Simulation summary

Calculations on SrAu2SnSe3S (space group P1) with BLYP (remark: doubtful: it includes the strain energy of another functional's geometry) yield an energy of mixing from SrAu2SnSe4 and SrAu2SnS4 in the I222 structure of -4.480 meV/atom.